Simulation summary

Mg₃Pb₄Tl₂Ge₄S₁₆ (No. 122), temperature: 300; Boltzmann equation in r2SCAN; average lattice thermal conductivity at 300 K from the Boltzmann transport equation with r2SCAN 0.34 W m-1 K-1; lowest directional κL at 300 K (r2SCAN, phonon BTE) 0.33 W m-1 K-1; κL,max/κL,min at 300 K (r2SCAN, BTE) 1.03; mean phonon Γ/ω (r2SCAN, 300 K) 7.8 %; wave-like tunneling fraction of the lattice thermal conductivity at 300 K calculated with r2SCAN 74 %
W₅N₆ (No. 193), temperature: 300, grain: 20; Boltzmann equation in r2SCAN (remark: without scattering by electrons; metallic, and in good metals electrons carry most of the heat; the lattice part leaves out scattering by electrons, so may be too high); average lattice thermal conductivity at 300 K from the Boltzmann transport equation with r2SCAN 14.41 W m-1 K-1; lowest directional κL at 300 K (r2SCAN, phonon BTE) 8.19 W m-1 K-1; κL,max/κL,min at 300 K (r2SCAN, BTE) 2.14; isotropically averaged lattice contribution to the thermal conductivity for a crystallite size of 20 nm at 300 K (DFT, r2SCAN) 6.12 W m-1 K-1
rhenium selenide sulfide (ReSeS) (No. 15), temperature: 300; Boltzmann equation in r2SCAN+rVV10; average lattice thermal conductivity at 300 K from the Boltzmann transport equation with r2SCAN 32.89 W m-1 K-1; lowest directional κL at 300 K (r2SCAN, phonon BTE) 1.85 W m-1 K-1; r2SCAN+rVV10 anisotropy ratio (max/min) of the lattice thermal conductivity at 300 K 26.7; mean relative phonon linewidth at 300 K (dispersion-corrected r2SCAN) 0.2 %; fraction of the phonon thermal conductivity carried by interband tunneling at 300 K (r2SCAN BTE) 1.00 %
zircon-type tantalum orthoborate, temperature: 300; Boltzmann equation in r2SCAN; average lattice thermal conductivity at 300 K from the Boltzmann transport equation with r2SCAN 45.94 W m-1 K-1; lowest directional κL at 300 K (r2SCAN, phonon BTE) 43.02 W m-1 K-1; κL,max/κL,min at 300 K (r2SCAN, BTE) 1.20; r2SCAN Boltzmann-equation mean phonon linewidth relative to frequency at 300 K 0.60 %; fraction of the phonon thermal conductivity carried by interband tunneling at 300 K (r2SCAN BTE) 1.00 %
B3 beryllium telluride, temperature: 300; Boltzmann equation in r2SCAN+rVV10; average lattice thermal conductivity at 300 K from the Boltzmann transport equation with r2SCAN 83.50 W m-1 K-1; lowest directional κL at 300 K (r2SCAN, phonon BTE) 83.50 W m-1 K-1; κL,max/κL,min at 300 K (r2SCAN, BTE) 1.00; r2SCAN Boltzmann-equation mean phonon linewidth relative to frequency at 300 K 0.20 %; fraction of the phonon thermal conductivity carried by interband tunneling at 300 K (r2SCAN BTE) 0.26 %
ScAsTe3 (R3m), temperature: 300; Boltzmann equation in r2SCAN+rVV10; average lattice thermal conductivity at 300 K from the Boltzmann transport equation with r2SCAN 2.22 W m-1 K-1; smallest principal value of the lattice thermal conductivity tensor at 300 K from r²SCAN with van der Waals interactions 0.97 W m-1 K-1; κL,max/κL,min at 300 K (r2SCAN, BTE) 2.91; mean relative phonon linewidth at 300 K (dispersion-corrected r2SCAN) 2.6 %; fraction of the phonon thermal conductivity carried by interband tunneling at 300 K (r2SCAN BTE) 5.50 %